formula & symmetry & functional & unit cell volume [Å³] & number of atoms in the cell & volume per atom [Å³] \\
\hline
ZnZrNi2 & P4/mmm & hybrid DFT (HSE06) & 56.80 & 4 & 14.20 \\